Computed values

Q: What does r²SCAN give for MnRuCuAl2 [I4mm]?
A: The cell volume (Z = 2) is 134.9 Å³ and the volume per atom is 13.49 Å³.

Task: estimate the HSE result for Cs₃VO₄ (cesium orthovanadate) [Imm2].
Answer: cell volume 391.2 Å³ and number of formula units Z 2

Q: What does SevenNet-l3i5 (machine-learned potential) give for LaNaOTe [P4/nmm]?
A: The cell volume is 193.8 Å³, the number of atoms in the cell is 8 and the volume per atom is 24.23 Å³.

Task: estimate the optB88-vdW result for NaInS2 [R-3m].
Answer: cell volume (hexagonal axes) 258.8 Å³ and number of atoms in the cell 12

Q: What does GGA-PBEsol give for ScIn3O6 [Cm]?
A: The cell volume is 255.2 Å³ and the number of atoms in the cell is 20.

Q: What does PBEsol+D3(BJ) give for CsCl-type cesium iodide?
A: The cell volume (Z = 1) is 85.16 Å³ and the volume per atom is 42.58 Å³.

Q: What does HSE give for Ga₄Pd₄La₃ [Immm]?
A: The cell volume (22 atoms) is 474.7 Å³ and the volume per atom is 21.58 Å³.

Task: estimate the GGA-PBE result for InCo₂Sm₆ [Immm].
Answer: cell volume (36 atoms) 962.3 Å³

Task: estimate the optPBE-vdW result for NaCa2InBr6 [R3].
Answer: cell volume (hexagonal axes, Z = 3) 1017 Å³

Q: What does r²SCAN give for MgPd₂Pt₂ [Immm]?
A: The cell volume is 152.2 Å³, the number of atoms in the cell is 10 and the volume per atom is 15.22 Å³.

Task: estimate the r2SCAN+D4 result for B2SeS [P-3m1].
Answer: cell volume 121.9 Å³, number of formula units Z 2 and volume per atom 15.24 Å³

Task: estimate the r²SCAN result for PdRbCsH₄ [I-4m2].
Answer: cell volume (14 atoms) 325.0 Å³